DFT results

Ta3AuLu12O28 (space group P2, #3) / r²SCANh / magnetic moment per formula unit 0.00 μB
Cu3Co (space group Cmmm, #65) / DFT-r2SCAN (remark: another spin order may be lower) / magnetic moment per formula unit 1.89 μB
HgBeTe2 (space group P42/m) / r²SCAN+rVV10 / magnetic moment per formula unit 0.00 μB
MoOBr4 (space group I4, #79) / r²SCAN+D4 / magnetic moment per formula unit 0.00 μB
H4MnO2F2 (space group C2/m, #12) / HSE12s (remark: other calculations of this phase find no net moment) / magnetic moment per formula unit 5.00 μB
NaCa4GaO6 (space group C2/m) / DFT-r2SCAN / magnetic moment per formula unit 0.00 μB
Al4Tb2Ba6O15 (space group P2/c, #13) / DFT-r2SCAN (remark: 4f moments left out) / magnetic moment per formula unit 0.00 μB
FeInMoO6 (space group P21) / DFT-HSE06 / magnetic moment per formula unit 0.00 μB
In2HfBr6 (space group P-3) / r²SCAN+rVV10 / magnetic moment per formula unit 0.00 μB
YRhH4 (space group Cmcm) / DFT-PBEsol / magnetic moment per formula unit 0.00 μB
FeMo3Ta2 (space group R-3m, #166) / MS1 (remark: another spin order may be lower) / magnetic moment per formula unit 2.73 μB
Cu6TiHf3 (space group Amm2, #38) / DFT-PBEsol (remark: another spin order may be lower) / magnetic moment per formula unit 0.55 μB